InMn31N32 in I4/mmm
functional: r2SCAN meta-GGA
unit cell volume: 1196 Å³
number of formula units Z: 2

Lu2PtAl in Amm2
functional: DFT (PBEsol)
unit cell volume: 172.2 Å³
number of atoms in the cell: 8

zinc-blende GaSb
functional: DFT (PBEsol)
conventional cell volume (8 atoms): 228.3 Å³

C2TaTi in R-3m
functional: DFT (PBE)
volume of the unit cell (hexagonal axes, Z = 3): 128.9 Å³
volume per atom: 10.74 Å³

BaI3Tl in P4/nmm
functional: r²SCAN+rVV10
cell volume: 429.8 Å³
number of formula units Z: 2

Cd4ClHHg3O7 in C2/m
functional: r²SCAN+rVV10
conventional cell volume (64 atoms): 972.2 Å³

Au4Sn in I-42m
functional: DFT (PBEsol)
cell volume V (10 atoms): 210.9 Å³
volume per atom: 21.09 Å³

W4TiN5 in P-6m2
functional: DFT (PBEsol)
unit-cell volume (10 atoms): 99.23 Å³

Be2CdO3 in Pca21
functional: r2SCAN meta-GGA
cell volume: 433.0 Å³
number of formula units Z: 8

La4O9Y2 in C2/m
functional: PET-OMAD-S (machine-learned potential)
remark: doubtful: it relaxed to a cell whose proportions differ from the given one's by over 8%
unit cell volume: 460.0 Å³
number of formula units Z: 2

Li2NbSbO6 in R-3
functional: SevenNet-0 (machine-learned potential)
cell volume (hexagonal axes): 328.7 Å³
number of formula units Z: 3
volume per atom: 10.96 Å³

MnO6Si2Zn in C2/c
functional: r²SCAN+U
unit cell volume: 461.6 Å³
number of atoms in the cell: 40

OZn in P42/mcm
functional: r2SCAN meta-GGA
unit-cell volume (8 atoms): 109.4 Å³

AuRb in Cmcm
functional: r2SCAN meta-GGA
unit cell volume (Z = 4): 288.1 Å³

KS5Se4 in P-1
functional: r²SCAN+rVV10
unit-cell volume: 535.0 Å³
number of atoms in the cell: 20
volume per atom: 26.75 Å³

BGa3P4 in Pmm2
functional: HSE06 hybrid DFT
cell volume (8 atoms): 143.2 Å³

HgMgS2 in Pmc21
functional: DFT-LDA
unit cell volume: 185.4 Å³
number of formula units Z: 2
volume per atom: 23.18 Å³

In4STe3 in Pm
functional: r2SCAN meta-GGA
remark: doubtful: it relaxed to a cell whose proportions differ from the given one's by over 8%
unit-cell volume (8 atoms): 252.4 Å³

BeCdGeTe4 in I-4
functional: DFT (PBEsol)
unit cell volume: 410.9 Å³
number of atoms in the cell: 14
volume per atom: 29.35 Å³

AuMnZr6 in Fmmm
functional: DFT (PBEsol)
unit cell volume: 634.4 Å³
number of formula units Z: 4
volume per atom: 19.82 Å³

Ag2Cr3O16Sc2W in P-4m2
functional: DFT (PBEsol)
volume of the unit cell: 300.8 Å³
number of formula units Z: 1
volume per atom: 12.54 Å³

Hf4FeSi in P4/mcc
functional: r2SCAN meta-GGA
cell volume (12 atoms): 222.5 Å³
volume per atom: 18.54 Å³

AgAl12Cu in C2/m
functional: PET-OMAD-S (machine-learned potential)
unit cell volume (28 atoms): 441.6 Å³

AlAs4Ga3 in Fmm2
functional: PET-OMat-S (machine-learned potential)
cell volume: 760.1 Å³
number of formula units Z: 4
volume per atom: 23.75 Å³

GeK2O4Pb in C2
functional: DFT (PBEsol)
unit cell volume (Z = 2): 278.6 Å³

Zr2NbN3 in Immm
functional: MACE-MPA-0 (machine-learned potential)
unit cell volume: 141.9 Å³
number of atoms in the cell: 12

Au2MgSSe3Si in Cm
functional: r2SCAN meta-GGA
cell volume V (Z = 2): 380.8 Å³
volume per atom: 23.80 Å³

GaMgNi2 in P63/mmc
functional: HSE06 hybrid DFT
cell volume (Z = 2): 111.4 Å³

BeGeN2 in Pna21
functional: r2SCAN meta-GGA
unit cell volume: 147.0 Å³
number of atoms in the cell: 16

AgAsClNi in R3m
functional: PET-OMat-S (machine-learned potential)
unit-cell volume (hexagonal axes, 12 atoms): 222.2 Å³
volume per atom: 18.52 Å³

laurite (RuS2)
functional: DFT (PBEsol)
unit cell volume (Z = 4): 173.7 Å³
volume per atom: 14.47 Å³

Hg3O2Tl in Pmma
functional: PBE+D3(BJ)
cell volume (Z = 2): 277.3 Å³